Calculated properties

## V4Co5Sb5 (I-4), (110) surface, ending in Sb over Co and, on the other side, ending in Co over VSb
r2SCAN results
average surface energy: 1.77 J/m2
mean direction-averaged surface stress (tensile positive): 1.3 N/m

## La14MgIn (P4/mmm), (100) surface, ending in La2.5Mg0.5 (out of La3Mg) over 4 La and, on the other side, ending in La0.5Mg0.5 (out of La3Mg) over 4 La
r2SCAN results
average surface energy: 0.82 J/m2
mean direction-averaged surface stress (tensile positive): 0.7 N/m